| Crystal | Space group | Method | Result |
|---|---|---|---|
| Sc4RhPt2Ag | R-3m | r²SCAN | maximum ρλ over the transport axes 13.7 ×10⁻¹⁶ Ω m² |
| ClO$_2$SbSr | Cmcm, orthorhombic | MACE-MPA-0 (machine-learned potential) | volume 20 Å³ per atom |